trigonal BaCa2Mg6Sb6 (P-31m, trigonal) | PBEsol | mean κ_lat (T = 300 K) 3.546 W/mK | 300 K lattice thermal conductivity (LTC) transverse to the c axis 3.605 W/mK | lattice thermal conductivity parallel to c (300 K) 3.428 W/mK | average κ_L at 300 K (isotopically pure) 3.577 W/mK
cubic In4P3N (P-43m, cubic) | PET-OMat-S (machine-learned potential) | mean κ_lat (T = 300 K) 28.19 W/mK | average κ_L at 300 K (isotopically pure) 28.29 W/mK